First-principles data

1. Mg2Zn5S5Te2 (R3m): r²SCAN (remark: without LO-TO splitting) highest optical phonon frequency at Γ 396 cm-1
2. Cu1 In2 O6 Sb1 (R3, No. 146): r²SCAN E_f -1.48 eV atom⁻¹
3. Zr6RhPd (R-3): r²SCAN Zr–Zr nearest-neighbor distance 2.73 angstrom, first-neighbor distance r(Zr–Rh) 2.85 angstrom, first-neighbor distance r(Zr–Pd) 3.00 angstrom
4. orthorhombic perovskite HoGaO3, at T = 600 K: r²SCAN frequency below which phonons contribute 50% of κL in 100 nm grains 77 cm-1, frequency below which phonons contribute 90% of κL in 100 nm grains 355 cm-1
5. indium vanadate (InVO4) (Cmcm, No. 63), vanadium antisite on the indium site: r²SCAN with HSE06 band edges unpaired-electron count n_unp at a net charge of +2 0.00, unpaired-electron count n_unp at a net charge of +1 1, unpaired-electron count n_unp at a net charge of 0 2, unpaired-electron count n_unp at a net charge of -1 3
6. Cu1 O7 P2 Pd1 (C2/c, No. 15): r²SCAN average on-site force constant of Cu 214 N/m, average on-site force constant of Pd 334 N/m, average on-site force constant of P 972 N/m, average on-site force constant of O 372 N/m
7. Cr1 Hg1 Ru2 Zn1 (Pmmn, No. 59): PET-OMat-S (machine-learned potential) cell volume per atom 15.5 Å³ per atom
8. Mg4HgS5 (R3m): GW (G0W0 from r²SCAN) calculated E_gap 2.69 eV
9. Fe5 Hf1 Ta4 (P4/mmm, No. 123): r²SCAN magnitude of the Hf spin magnetic moment with spin-orbit coupling 0.30 μ_B, magnitude of the Ta spin magnetic moment with spin-orbit coupling 0.33 μ_B, total spin magnetic moment with spin-orbit coupling 4.20 μB per formula unit
10. Bi2 Cu1 S5 Sb1 (Cmc2_1, No. 36): r²SCAN average net Bader charge per Bi atom 1.30 e, average net Bader charge per Cu atom 0.56 e, average net Bader charge per Sb atom 1.23 e, average net Bader charge per S atom -0.88 e
11. LiRhSe2 (P-3m1), at 4 GPa: r²SCAN calculated E_gap 0.67 eV
12. Ag1 As1 O5 V1 (C2/c, No. 15): r²SCAN+U shifted to the HSE06 gap static refractive index n(0) 2.29, clamped-ion dielectric permittivity ε(∞) 5.23, RI at 589 nm 2.45, long-wavelength refractive-index anisotropy 0.543, birefringence Δn at 589 nm 0.595, direct optical absorption onset E_onset at 1 μm⁻¹ 1.84 eV